Simulation summary

At the DFT (r2SCAN) level, Sr6Pd3Zn in P2_1/m shows a volume of the unit cell of 695.6 Å³ and a number of atoms in the cell of 20.
At the rVV10 level, CaPd2GeSi in P4/nmm shows a volume of the unit cell (10 atoms) of 189.8 Å³.
At the hybrid DFT (HSE06) level, B20 RuGe shows a volume of the unit cell (Z = 4) of 112.5 Å³.
According to DFT (r2SCAN), TaOs3Be8 in P3m1 has a volume of the unit cell of 119.3 Å³ and a number of atoms in the cell of 12.
According to DFT (PBEsol), BaCaBiPO6 in R3 has a volume of the unit cell (hexagonal axes, 30 atoms) of 385.0 Å³ and a volume per atom of 12.83 Å³.
According to DFT (r2SCAN), KCuSe in P-6m2 has a volume of the unit cell of 72.30 Å³, a number of atoms in the cell of 3 and a volume per atom of 24.10 Å³.
At the MACE-MPA-0 (machine-learned potential) level, InGa3Sb4 in P-43m shows a volume of the unit cell of 250.9 Å³ and a number of formula units Z of 1.
According to DFT (PBE), CSi3 in P3m1 has a volume of the unit cell (4 atoms) of 59.46 Å³ and a volume per atom of 14.87 Å³.
According to MACE-MPA-0 (machine-learned potential), AlGa3O6 in R3 has a volume of the unit cell (hexagonal axes) of 289.0 Å³ and a number of atoms in the cell of 30.
According to r2SCAN+rVV10, kesterite Cu2BeSnSe4 has a volume of the unit cell of 340.2 Å³ and a number of formula units Z of 2.
At the SevenNet-0 (machine-learned potential) level, Fe2CuAl2Ga in I4/mmm shows a volume of the unit cell (Z = 4) of 294.7 Å³ and a volume per atom of 12.28 Å³.
At the DFT (PBEsol) level, Mn3FeAu2C2 in Pm shows a volume of the unit cell of 92.05 Å³ and a number of formula units Z of 1.
According to DFT (r2SCAN), CaMn4Al8 in I4/mmm has a volume of the unit cell of 415.0 Å³ and a number of atoms in the cell of 26.
At the vdW-DF-cx level, ScSe3 in Cmcm shows a volume of the unit cell (16 atoms) of 331.8 Å³ and a volume per atom of 20.74 Å³.
According to DFT (PBEsol), Ti2Ta5Ga3C4 in P6_3/mmc has a volume of the unit cell of 374.1 Å³, a number of atoms in the cell of 28 and a volume per atom of 13.36 Å³.
According to DFT (r2SCAN), CaTiBi in P4/nmm has a volume of the unit cell (Z = 2) of 157.2 Å³.
According to r2SCAN+D3(BJ), HfNbSnS6 in Cm has a volume of the unit cell of 390.5 Å³, a number of atoms in the cell of 18 and a volume per atom of 21.69 Å³.
At the DFT (r2SCAN) level, YRuB2 in Pnma shows a volume of the unit cell of 199.0 Å³, a number of atoms in the cell of 16 and a volume per atom of 12.44 Å³.
According to DFT (r2SCAN), NaPrCd2S4 in P-3m1 has a volume of the unit cell of 202.2 Å³ and a number of atoms in the cell of 8.
According to PET-OMat-S (machine-learned potential), Li3Sb (lithium antimonide) in Fm-3m has a volume of the unit cell (Z = 4) of 281.2 Å³.
At the PET-OMat-S (machine-learned potential) level, LaSc2InN in P4/mmm shows a volume of the unit cell of 106.7 Å³, a number of formula units Z of 1 and a volume per atom of 21.34 Å³.
According to DFT (r2SCAN), NiGaGe in F-43m has a volume of the unit cell of 177.8 Å³, a number of atoms in the cell of 12 and a volume per atom of 14.82 Å³.
At the r2SCAN+rVV10 level, Tl3CdSbO5 in C2/m shows a volume of the unit cell (Z = 4) of 752.0 Å³.
According to OFR2, 1T-titanium diselenide has a volume of the unit cell (Z = 1) of 65.49 Å³.
At the WC level, Ru2CuAl9 in P-3m1 shows a volume of the unit cell of 172.7 Å³ and a number of atoms in the cell of 12.
At the r2SCAN+rVV10 level, WGa15Si8Te8 in C2 shows a volume of the unit cell (Z = 2) of 1631 Å³.
According to DFT (PBEsol), AlVO4 in P63mc has a volume of the unit cell of 253.2 Å³ and a number of atoms in the cell of 12.
At the DFT (r2SCAN) level, SnGe2C5 in R3m shows a volume of the unit cell (hexagonal axes) of 281.5 Å³ and a number of formula units Z of 3.
At the r2SCAN+rVV10 level, Pd7PtIn2Al2 in Pm shows a volume of the unit cell (12 atoms) of 183.7 Å³.
At the r2SCAN+rVV10 level, SnPtSe4 in C2/m shows a volume of the unit cell (Z = 2) of 286.1 Å³ and a volume per atom of 23.84 Å³.
According to mBEEF, La2Cu2AlInGa4 in Pmm2 has a volume of the unit cell of 196.4 Å³ and a number of formula units Z of 1.
According to PET-OMat-S (machine-learned potential), Y2Co2In in P4/mbm has a volume of the unit cell (Z = 2) of 200.0 Å³.